DFT results

[r2SCAN+rVV10] Bi3S4Cl [C2/m, monoclinic]: energy above the hull (EAH) = 11 meV/atom, cohesive energy per atom = 3.24 eV/atom, density = 6.70 g/cc, E_form (SOC) = -0.460 eV/atom
[DFT-r2SCAN] calcium lead copper fluoride (CaPbCu2F8) [I-4, tetragonal]: energy above the hull (EAH) = 79 meV/atom, cohesive energy per atom = 4.20 eV/atom, density = 5.31 g/cc, E_form (SOC) = -2.523 eV/atom
[r2SCAN+rVV10] potassium neodymium samarium selenide (K3Nd2SmSe6) [C2/m, monoclinic] (remark: 4f levels left out): energy above the hull (EAH) = 0.0 meV/atom, density = 4.72 g/cc
[DFT-r2SCAN] ytterbium rhenium oxide (YbRe3O12) [P63/m, hexagonal]: energy above the hull (EAH) = 0.0 meV/atom, cohesive energy per atom = 5.73 eV/atom, density = 5.87 g/cc, E_form (SOC) = -2.053 eV/atom
[DFT-r2SCAN] Sr2Fe(CN)2 [Ibam, orthorhombic]: energy above the hull (EAH) = 8 meV/atom, cohesive energy per atom = 5.33 eV/atom, density = 4.70 g/cc
[DFT-r2SCAN] terbium zirconium sulfide (Tb2ZrS5) [Pnma, orthorhombic] (remark: 4f levels left out): energy above the hull (EAH) = 0.0 meV/atom, density = 5.77 g/cc
[r2SCAN+rVV10] Pd3P2S8 [P-3m1]: energy above the hull (EAH) = 0.0 meV/atom, cohesive energy per atom = 3.84 eV/atom, density = 3.57 g/cc
[DFT-r2SCAN] PbGa2O4 [Ama2]: energy above the hull (EAH) = 1 meV/atom, cohesive energy per atom = 4.68 eV/atom, density = 6.43 g/cc, E_form (SOC) = -1.803 eV/atom